Computed values

| compound | symmetry | theory | cell volume V [Å³] | number of atoms in the cell | volume per atom [Å³] |
|---|---|---|---|---|---|
| cubic barium lanthanum hafnium arsenide BaLa26HfAs26 | Pm-3m | r2SCAN+rVV10 | 1389 | 54 | 25.73 |
| GaAl2SbAs2 | I-4m2 | PET-OMat-S (machine-learned potential) | 309.5 | 12 | 25.79 |